Computed values

Cl2HgKNO3 (space group P63/mmc) by SG4 (remark: doubtful: it relaxed to a cell whose proportions differ from the given one's by over 8%) → unit cell volume (16 atoms) 340.0 Å³